triclinic Bi12 In3 Mn1 O28 in P1, no. 1
functional: r²SCAN
heat of formation: -1.30 eV/atom

trigonal manganese(II) hexacyanoosmate(II) in P-31m, no. 162, at 300 kelvin
functional: r²SCAN
wavenumber below which vibrational modes carry 50% of the heat current: 46 1/cm
wavenumber below which vibrational modes carry 90% of the heat current: 120 1/cm

tetragonal Nb1 Ru3 Si2 in P4/mmm, no. 123
functional: TPSS
near-Fermi-level density of states (DOS, window half-width ≈ 0.2 eV): 0.527 states/eV per atom

monoclinic Ge1 Ir1 Te1 in P2_1/c, no. 14
functional: r²SCAN
single-axis rms displacement u_rms (Ge, 298 K): 0.065 Å
single-axis rms displacement u_rms (Ir, 298 K): 0.055 Å
single-axis rms displacement u_rms (Te, 298 K): 0.061 Å

hexagonal Au2 Cu3 In1 in P-62m, no. 189
functional: HSE
near-Fermi-level density of states (DOS, window half-width ≈ 0.2 eV): 0.275 states/eV per atom

monoclinic Ga1 Mn1 Ni3 in C2/c, no. 15
functional: r²SCAN
second-order elastic constant C44: 86.7 GPa
second-order elastic constant C55: 35.0 GPa
second-order elastic constant C66: 97.2 GPa
second-order elastic constant C15: 33.3 GPa
second-order elastic constant C25: -41.7 GPa
second-order elastic constant C35: -5.1 GPa

Nb3TeBr3Cl4 in P3m1
functional: r²SCAN+rVV10
E_hull: 15 meV atom⁻¹
atomisation energy per atom: 4.29 eV/atom
volumetric mass density: 4.61 g/cm^3
SOC-corrected formation energy: -1.330 eV/atom

monoclinic F7 Sn1 Ta1 in P2_1/m, no. 11, p-type carriers
functional: HSE06+SOC
thermoelectric power (TEP) at room temperature with doping of 1e+18 per cubic centimetre: 760 μV K⁻¹
thermoelectric power (TEP) at room temperature with doping of 1e+19 per cubic centimetre: 562 μV K⁻¹
thermoelectric power (TEP) at room temperature with doping of 1e+20 per cubic centimetre: 364 μV K⁻¹
thermoelectric power (TEP) at room temperature with doping of 1e+21 per cubic centimetre: 165 μV K⁻¹

triclinic Ba3 Nb2 O18 P4 in P-1, no. 2
functional: r²SCAN shifted to the HSE06 gap
long-wavelength index of refraction: 1.74
optical dielectric constant: 3.01
real part of the complex refractive index at 589 nm: 1.76
Δn(λ → ∞): 0.058
optical anisotropy Δn (589 nm): 0.059
Abbe number (ν_d): 42

ScTa2Al4 in I4/mmm
functional: r²SCAN
heat of formation: -0.39 eV/atom

Rb3Cd2MnCl9 in P-3m1
functional: r²SCAN+U+rVV10 shifted to the HSE06 gap
long-wavelength index of refraction: 1.76
optical dielectric constant: 3.09
real part of the complex refractive index at 589 nm: 1.79
Δn(λ → ∞): 0.001
optical anisotropy Δn (589 nm): 0.001
Abbe number (ν_d): 33

cubic I1 K2 O6 Tb1 in Fm-3m, no. 225
functional: r²SCAN
electron density-of-states effective mass: 1.1 m_e
electron effective density of states (Nc) at room temperature: 2.8e+19 per cm³
energy separation between the two lowest conduction bands: 3.38 eV
hole mass: 2.6 m_e
hole density-of-states effective mass: 9.5 m_e
effective DOS N_v (T = 300 K): 7.3e+20 per cm³

NiAs-type scandium monotelluride
functional: r²SCAN+SOC
average volume per atom: 25.6 Å³/atom

tetragonal F6 Li1 Na2 Ni1 in I4/mmm, no. 139
functional: r²SCAN+U
heat of formation: -2.60 eV/atom

Ti4FeRu3 in Pmmm
functional: r²SCAN
d ln M/d ln V: 6.65
bulk modulus: 209 GPa

Ru5Pt in P-62m, neutral Ru vacancy (next to 3 Pt and 9 Ru), 36-atom cell
functional: HSE
near-Fermi-level density of states (DOS, window half-width ≈ 0.4 eV): 0.714 states/eV per atom

tetragonal Li1 Mn2 Rh3 in P4/mmm, no. 123
functional: GGA-PBEsol
net spin moment: 1.14 μB/atom

trigonal Ag1 Pd2 Se3 in P-3m1, no. 164
functional: r²SCAN
heat of formation: -0.32 eV/atom

cubic Cd1 Li2 Sb1(210) in Fm-3m, no. 225
functional: r²SCAN+rVV10
remark: perhaps lowered by a distortion
γ_surf: 0.57 J/m^2

monoclinic Cd2 Pd2 Sc1 in C2/m, no. 12
functional: r²SCAN+SOC
average volume per atom: 17.9 Å³/atom

orthorhombic ytterbium(II) hydride in Pnma, no. 62
functional: r²SCAN shifted to the HSE06 gap
refractive index for 589 nm light polarised parallel to the a-axis: 3.89
refractive index n_b at 589 nm: 3.88
RI at 589 nm (along c): 4.15

monoclinic Ag2 O6 Te1 Zn2 in C2/m, no. 12
functional: r²SCAN+D3(BJ)
m_e*: 0.46 m_e

trigonal O6 Ta1 Te1 Tl1 in P312, no. 149
functional: r²SCAN
E_hull: 87 meV atom⁻¹
atomisation energy per atom: 5.06 eV/atom
volumetric mass density: 6.71 g/cm^3
SOC-corrected formation energy: -1.768 eV/atom

monoclinic Au1 Cs1 Rb1 Sb1 in P2_1/m, no. 11, at 300 kelvin
functional: r²SCAN+rVV10
phononic part of the thermal conductivity for heat flow along the crystallographic a axis: 0.46 W/(m K)
κ_L along b: 0.41 W/(m K)
lattice thermal conductivity along [001]: 0.50 W/(m K)

monoclinic S8 Si3 Zr1 in P2_1, no. 4
functional: HSE
calculated E_gap: 2.18 eV

Sm2SeS2 in Immm
functional: r²SCAN+rVV10
shear modulus: 24 GPa
Young modulus: 62 GPa

Ag3GeP7 in P21/m
functional: r²SCAN
√⟨u_a²⟩ of P at 298 K: 0.086 Å
b-axis RMS displacement of P at 298 K: 0.083 Å
P c-axis RMS displacement at 298 K: 0.089 Å

hexagonal P1 Pd6 Sb2 in P-62m, no. 189
functional: PET-MAD-S 1.6 (machine-learned potential)
heat of formation: -0.45 eV/atom

orthorhombic Cr1 Ta1 Ti1 in Imma, no. 74
functional: PBEsol+DMFT
maximum PM-phase persistent d-shell moment: 0.231 Bohr magnetons
largest unscreened (instantaneous) d-shell local moment: 1.999 Bohr magnetons
quasiparticle mass renormalization: 1.159

monoclinic C18H16BrNO4 in P2_1, no. 4
functional: r²SCAN+SOC
spin splitting of the valence band: 2 meV
conduction-electron spin splitting: 1 meV

MgNiB4 in Cmmm
functional: r²SCAN
average volume per atom: 8.6 Å³/atom

C10H6N2S3 in P21
functional: r²SCAN+rVV10
electron m* (∥ a): 2.2 m_e
electron effective mass along b: 7.5 m_e
effective electron mass along c*: 29 m_e